When cubic Co5PdSe8 (F-43m, cubic) is calculated with DFT (r2SCAN), the saturation magnetization is 0.054 T and the degree of spin polarisation at the Fermi energy is 34 %.
We ran DFT (r2SCAN) on Ni3Pd5 (Cmmm) and found that its saturation magnetization is 0.48 T.